Calculated properties

With r2SCAN+U, we obtain for Ca7NiIr2O12 in R32 a magnitude of ms(Ni) with SOC of 1.67 μB.

Calculations on NpOBr2 in Cm with r2SCAN+rVV10 yield a magnitude of ms(Np) with SOC of 2.39 μB.